[DFT (HSE06)] Ni1 O2 Rb2 (space group I4/mmm, No. 139): energy gap E_g of the HSE06 starting point for one-shot GW = 4.13 eV
[DFT (HSE06)] tetragonal spinel CoV2O4, start: HSE06: energy gap E_g of the HSE06 starting point for one-shot GW = 2.70 eV